## GeSc6Se3Te2 (No. 12)
DFT-r2SCAN results
wavelength (dip in reflectance): 390 nm
reflectance (dip in reflectance): 27 %

## Fe4Rh (R-3m)
DFT-r2SCAN results
wavelength (dip in reflectance): 470 nm
reflectance (dip in reflectance): 49 %

## BiPtSr (No. 109)
r2SCAN+rVV10 results
wavelength (dip in reflectance): 490 nm
reflectance (dip in reflectance): 37 %

## Sr2AgBi2 (C2/m)
r2SCAN+rVV10 results
wavelength (dip in reflectance): 470 nm
reflectance (dip in reflectance): 37 %

## Cs3YTh2S6 (C2/m)
r2SCAN+rVV10 results
wavelength (dip in reflectance): 510 nm
reflectance (dip in reflectance): 9 %